crystal  space group  theory  result
AlScO₃  C2/m  MACE-MPA-0 (machine-learned potential)  unit cell volume (20 atoms) 231.2 Å³
RuSb₂  Pa-3  r2SCAN meta-GGA  unit cell volume 267.7 Å³; number of formula units Z 4
KHg₂InSe₄  I222  r2SCAN+rVV10  volume of the conventional unit cell (Z = 2) 480.7 Å³
YSc₅N₆  C2/m  DFT (PBE)  conventional cell volume 288.9 Å³; number of atoms in the cell 24
CsKP₃  Fmmm  r2SCAN meta-GGA  unit cell volume 1309 Å³; number of atoms in the cell 40
LiTiO₂  I4₁/amd  r2SCAN+rVV10  unit cell volume (Z = 4) 136.8 Å³
Ba₃HfZrTiO₉  P3m1  vdW-DF2  cell volume V 223.9 Å³; number of atoms in the cell 15
Eu(SCN)₂  C2/c  r2SCAN meta-GGA  volume of the conventional unit cell 516.3 Å³; number of atoms in the cell 28